Simulation summary

## Al2Fe3O2N (No. 164), elements: metals
r2SCAN results
energy of the cheapest swap of two unlike atoms: 2.79 eV

## Sr2Cd2As3 (C2/m), elements: metals
r²SCAN+rVV10 results
energy of the cheapest swap of two unlike atoms: 2.29 eV

## RuSi2 (No. 64), elements: metals
r2SCAN results
energy of the cheapest swap of two unlike atoms: 2.95 eV

## V2SnO7 (No. 205)
r2SCAN results
energy of the cheapest swap of two unlike atoms: 2.51 eV

## AgLa4Te3 (No. 13)
r2SCAN results
energy of the cheapest swap of two unlike atoms: 0.04 eV

## Pt17Co12 (No. 217)
r2SCAN results
energy of the cheapest swap of two unlike atoms: 0.15 eV

## Ag3La3Sb4 (No. 220), elements: metals
r²SCAN+rVV10 results
remark: another defect is cheaper
energy of the cheapest swap of two unlike atoms: 4.20 eV

## Tb4As2Se3 (No. 8), elements: metals
r²SCAN+rVV10 results
remark: another defect is cheaper
energy of the cheapest swap of two unlike atoms: 4.95 eV